DFT results

Crystal  Symmetry  Case  Theory  Density [g/cm3]  Nearest-neighbor distance averaged over all atoms [Å]  Lattice constant a [Å]  c-axis lattice parameter [Å]
chromium vanadium molybdenum nitride (CrV2MoN4)  P3m1, trigonal  P3m1 ordered phase, 4% dissimilar pairs  r2SCAN  7.222  2.059  2.755  21.41